Computed values

| formula | symmetry | system | theory | remark | result |
|---|---|---|---|---|---|
| monoclinic C2 O6 Pu1 Tl1 | No. 15 | - | DFT-r2SCAN | - | net magnetization 0.00 Bohr magnetons per atom |
| trigonal Fe1 Ir1 La1 O6 | No. 149 | - | r2SCAN+U | - | 5d-projected electron count per Ir site in the occupied bands 6.0; occupied Ir 5d band centre relative to the VBM -4.84 eV; 2p-projected electron count per O site in the occupied bands 4.9; occupied O 2p band centre relative to the VBM -2.91 eV |
| monolayer WSSe (S side down) on Pt3Sn(111) | - | - | r2SCAN+rVV10 with HSE06 band edges | this method failed a lab check: a barrier's change between two contacts, against spectra | E$_{c}$ − E$_{F}$ at the interface 0.819 eV; E$_{F}$ − E$_{v}$ at the interface 1.111 eV |
| NiV2Te2O10 | P-1 | - | r2SCAN+U | - | C$_{24}$ -4.0 GPa; C$_{25}$ 9.5 GPa; C$_{26}$ 20.0 GPa; C$_{34}$ -13.0 GPa; C$_{35}$ 12.3 GPa; C$_{36}$ -5.9 GPa |
| KPrS2 | R-3m | - | r2SCAN+rVV10 and r2SCAN | - | wavenumber ν̃ of the most intense IR line 174 cm-1; intensity of the strongest infrared line 1236 km/mol; total intensity of the IR-active modes 1556 km/mol; highest LO frequency of the IR-active modes 295 cm-1 |
| K2AgPSe4 | Fddd | - | r2SCAN+rVV10 | - | occupied Se 4p band centre relative to the VBM -2.25 eV |
| trigonal Ge1 O3 Sr2 | No. 147 | - | DFT-r2SCAN | - | average volume per atom 16.8 A^3/atom |
| orthorhombic As1 Se1 Si1 | No. 52 | valence-band holes | r2SCAN + SOC | - | 600 K Seebeck coefficient when doped to 1e+18 carriers per cubic centimeter 729 uV/K; 600 K Seebeck coefficient when doped to 1e+19 carriers per cubic centimeter 531 uV/K; 600 K Seebeck coefficient when doped to 1e+20 carriers per cubic centimeter 333 uV/K; 600 K Seebeck coefficient when doped to 1e+21 carriers per cubic centimeter 141 uV/K |